Simulation summary

* K4ScTaCl12 [R-3m]: PET-MAD-S 1.6 (machine-learned potential) unit cell volume (hexagonal axes, Z = 3) 1547 Å³
* SnCN$_2$ [R$\bar{3}$m, #166]: r²SCAN volume of the unit cell (hexagonal axes, 12 atoms) 194.6 Å³, volume per atom 16.22 Å³
* h-LuMnO$_3$ [P6$_3$cm, #185]: SCAN volume of the unit cell (30 atoms) 353.7 Å³
* pyrite-type MgTe$_2$: r²SCAN0 volume of the unit cell 351.0 Å³, number of atoms in the cell 12
* Al4AsP3 [Pm]: LDA cell volume 169.2 Å³, number of atoms in the cell 8
* V2TaNb2C5 [C2/m]: GGA-PBEsol volume of the conventional unit cell (20 atoms) 203.9 Å³
* ZrSi$_4$C$_5$ [R3m, #160]: GGA-PBE cell volume (hexagonal axes, Z = 3) 337.5 Å³
* Ge2TeSe [R3m]: HSEsol unit cell volume (hexagonal axes) 292.7 Å³, number of formula units Z 3
* MgCd$_3$SeTe$_3$ [R3m, #160]: HSE volume of the conventional unit cell (hexagonal axes) 794.6 Å³, number of atoms in the cell 24
* rhombohedral Al$_4$C$_3$: GGA-PBE volume of the unit cell (hexagonal axes, Z = 3) 244.7 Å³, volume per atom 11.65 Å³
* famatinite Cu$_3$SbS$_4$ [I$\bar{4}$2m, #121]: GGA-PBEsol conventional cell volume 303.2 Å³, number of formula units Z 2, volume per atom 18.95 Å³
* RbTe [Pbam, #55]: GGA-PBEsol cell volume V 302.6 Å³, number of atoms in the cell 8
* HfTaNbC3 [P-3m1]: GGA-PBEsol unit cell volume 136.2 Å³, number of formula units Z 2, volume per atom 11.35 Å³
* Mg$_2$VI$_6$ [P$\bar{3}$1m, #162]: vdW-DF2 volume of the conventional unit cell 332.6 Å³, number of atoms in the cell 9, volume per atom 36.96 Å³
* K$_2$Ca$_2$BiAs [P4mm, #99]: rMS-RPBEl unit cell volume 237.3 Å³, number of formula units Z 1
* CSi$_7$ [Amm2, #38]: GGA-PBEsol cell volume 276.8 Å³, number of formula units Z 2